First-principles data

1. Cu₃(TeO₃)₂F₂ (C2/m): HSE maximum absolute site-projected moment within Cu spheres 0.77 μB